DFT results

Ni2Rh in Immm, #71; r2SCAN; stiffness coefficient c11 395 GPa; stiffness coefficient c12 179 GPa; stiffness coefficient c13 111 GPa; stiffness coefficient c22 310 GPa; stiffness coefficient c23 185 GPa; stiffness coefficient c33 405 GPa
Hf2ON2 in P1, #1; r2SCAN; stiffness coefficient c11 378 GPa; stiffness coefficient c12 151 GPa; stiffness coefficient c13 151 GPa; stiffness coefficient c22 374 GPa; stiffness coefficient c23 154 GPa; stiffness coefficient c33 372 GPa
La2Al3Ge in Pmm2; r2SCAN; stiffness coefficient c11 159 GPa; stiffness coefficient c12 38.4 GPa; stiffness coefficient c13 41.8 GPa; stiffness coefficient c22 94.7 GPa; stiffness coefficient c23 38.4 GPa; stiffness coefficient c33 163 GPa
V3W3Ge2 in R32, #155; r2SCAN; stiffness coefficient c11 418 GPa; stiffness coefficient c12 150 GPa; stiffness coefficient c13 164 GPa; stiffness coefficient c33 403 GPa; stiffness coefficient c44 152 GPa; stiffness coefficient c14 26.5 GPa
C7H13N3 in P-1, #2; r²SCAN+rVV10; stiffness coefficient c45 0.2 GPa; stiffness coefficient c46 -2.2 GPa; stiffness coefficient c56 1.3 GPa
Ti4C2S in Cmcm; r2SCAN; stiffness coefficient c44 72.6 GPa; stiffness coefficient c55 121 GPa; stiffness coefficient c66 151 GPa
ScSnF7 in P2_1, #4; r2SCAN; stiffness coefficient c11 68.4 GPa; stiffness coefficient c12 16.2 GPa; stiffness coefficient c13 20.0 GPa; stiffness coefficient c22 69.4 GPa; stiffness coefficient c23 21.4 GPa; stiffness coefficient c33 115 GPa
ordered ScGa0.5Al1.5 in Pmm2, #25; r2SCAN; stiffness coefficient c44 73.1 GPa; stiffness coefficient c55 83.8 GPa; stiffness coefficient c66 85.1 GPa